DFT-PBEsol predicts that PbFI in P4/nmm, tetragonal has a mass density of 7.464 g/cm3, an average nearest-neighbour interatomic distance of 2.803 Å, an a-axis length of 4.157 Å, a lattice constant c of 9.091 Å and an average I-site bond length (13 nearest neighbors) of 3.759 Å. As measured, it has a = 4.235, c = 8.81 Å (PbFCl type).

DFT-r2SCAN gives Lu₃Pt₄Si₄ in Immm, orthorhombic a mass density of 12.61 g/cm3, a cohesion energy of 6.10 eV per atom and a density of states at the Fermi level of 0.272 per eV per atom.

r²SCAN+rVV10 gives Sn3O4 in P21/c a mass density of 6.17 g/cm3, a decomposition energy (negative if stable) of 25 meV atom⁻¹ and a cohesion energy of 4.76 eV per atom.

r²SCAN+rVV10 gives CdSbAsO6 in P312 a mass density of 6.32 g/cm3, a decomposition energy (negative if stable) of 20 meV atom⁻¹ and a cohesion energy of 4.22 eV per atom.

DFT-r2SCAN gives YCuO₃ in Pnma, orthorhombic a mass density of 5.92 g/cm3, a decomposition energy (negative if stable) of 31 meV atom⁻¹ and a cohesion energy of 5.58 eV per atom.

rev-vdW-DF2 gives IBr₂Cl in Pmma, orthorhombic a mass density of 4.11 g/cm3.

DFT-r2SCAN predicts that ThAuSi in P-6m2 has a mass density of 11.36 g/cm3, a cohesion energy of 5.53 eV per atom and a density of states at the Fermi level of 0.76 per eV per atom.

DFT-PBE gives Na3Y3I2Br10 in P2/m a mass density of 2.66 g/cm3, a decomposition energy (negative if stable) of 22 meV atom⁻¹ and a cohesion energy of 3.51 eV per atom.

DFT-r2SCAN gives TiNb₂Ga in P4₂/mmc, tetragonal a mass density of 7.46 g/cm3, a cohesion energy of 5.36 eV per atom and a density of states at the Fermi level of 1.14 per eV per atom.

DFT-PBEsol predicts that ordered Li₂Se₀.₇₅S₀.₂₅ in Pm3̄m, cubic has a mass density of 2.658 g/cm3, an average nearest-neighbour interatomic distance of 2.513 Å, an a-axis length of 5.875 Å, an average distance between S and its 8 nearest neighbours of 2.498 Å and an average distance between Se and its 8 nearest neighbours of 2.560 Å.

DFT-r2SCAN gives ordered Y₂Se₂.₅S₀.₅ in Pmc2₁, orthorhombic a mass density of 5.40 g/cm3, a decomposition energy (negative if stable) of 28 meV atom⁻¹ and a cohesion energy of 5.41 eV per atom.

DFT-PBEsol predicts that Ca₂NiRhH₅ in P4/mmm, tetragonal has a mass density of 4.60 g/cm3 and a density of states at the Fermi level of 0.21 per eV per atom.

r²SCAN+rVV10 gives KSbSe2S in P21 a mass density of 3.64 g/cm3 and a cohesion energy of 3.05 eV per atom.

DFT-r2SCAN predicts that LiCaN in P6₃/mmc, hexagonal has a mass density of 2.78 g/cm3, a decomposition energy (negative if stable) of 79 meV atom⁻¹ and a cohesion energy of 3.51 eV per atom.

r²SCAN+U predicts that CrV2O7 in C2 has a mass density of 3.47 g/cm3.

DFT-r2SCAN predicts that NaHfON in P21/m has a mass density of 7.63 g/cm3 and a cohesion energy of 5.98 eV per atom.